Computed values

At the DFT-r2SCAN level, Co8Ir15Zn9 [P3m1] shows a mass per unit volume of 15.35 g/cm^3, a signed distance to the hull of all other phases (positive above) of 51 meV atom⁻¹ and a N(E_F) of 0.52 per eV per atom. According to r²SCAN+SOC, ScMnRh2 [Fm-3m] has a local orbital moment on Mn for spin quantisation along the a axis of 0.009 Bohr magnetons and a local orbital moment on Rh for spin quantisation along the a axis of 0.014 Bohr magnetons. According to r²SCAN+U+rVV10, Tl2GaTiBr6 [P-1] has a hole effective mass m_h* at 7° to the [101] axis of 3.8 m_e, a hole effective mass m_h* at 9° to the [10−1] axis of 12 m_e and a hole effective mass m_h* at 2° from the b* axis of 29 m_e. At the DFT-HSE06 level, yttrium substituting for strontium in SrLaSbTe [R3m] shows a donor level (+/0) above E_v of 0.90 eV and a donor level (+/0) below E_c of 0.01 eV.